Formula & Symmetry & Functional & Heat capacity at constant pressure at 300 K by PBEsol [J/(mol K)] & lab value \\
\hline
monoclinic Fe$_5$Pd$_7$ & No. 12 & PBEsol, quasi-harmonic to first order, at constant pressure, with the electrons' part, if any & 296 & - \\
spinel ZnGa$_2$O$_4$ & - & PBEsol, quasi-harmonic to first order, at constant pressure, with the electrons' part, if any & 135.1 & - \\
DyYbMg4Cd2 & P-4m2 & PBEsol, quasi-harmonic to first order, at constant pressure, with the electrons' part, if any & 200.0 & - \\
orthorhombic Co$_2$Pt$_8$Be$_7$Ga$_3$ & No. 47 & PBEsol, quasi-harmonic to first order, at constant pressure, with the electrons' part, if any & 450 & - \\
B20 CoSi & P213 & PBEsol, quasi-harmonic to first order, at constant pressure, with the electrons' part, if any & 43.4 & heat capacity 43.6 J/(mol K) (298 K) \\
chalcopyrite CuAlTe$_2$ & - & PBEsol, quasi-harmonic to first order, at constant pressure, with the electrons' part, if any & 94.4 & - \\
CrZn5 & Cmmm & PBEsol, quasi-harmonic to first order, at constant pressure, with the electrons' part, if any & 150.0 & - \\
Mo3Ir & Pm-3n & PBEsol, quasi-harmonic to first order, at constant pressure, with the electrons' part, if any & 99.6 & - \\
cubic Ta$_2$Co$_6$B & No. 225 & PBEsol, quasi-harmonic to first order, at constant pressure, with the electrons' part, if any & 200.7 & - \\
cubic Sc$_3$TiCo$_4$ & No. 229 & PBEsol, quasi-harmonic to first order, at constant pressure, with the electrons' part, if any & 190.4 & - \\
monoclinic Ag$_2$SiS$_3$ & No. 14 & PBEsol, quasi-harmonic to first order, at constant pressure, with the electrons' part, if any & 135.6 & - \\